DFT results

| Crystal | Space group | Functional | Result |
|---|---|---|---|
| Ba$_{2}$CaMg$_{16}$ | R3m | DFT-r2SCAN | plasma frequency 3.24 eV; rms Fermi velocity ⟨v_F²⟩^(1/2) 4.57 ×10⁵ m/s; figure of merit ρ$_{0λ}$ 22.9 ×10⁻¹⁶ Ω m²; minimum plasma energy ħω_p 3.05 eV; ω$_{p}$,max 3.60 eV; electrical resistivity times electron mean free path (ρ·λ) for transport along the best axis 19.1 ×10⁻¹⁶ Ω m² |
| LiCu$_{4}$B$_{9}$C$_{12}$N$_{9}$I$_{5}$ | P1 | DFT-HSE06 | calculated electronic band gap 0.93 eV |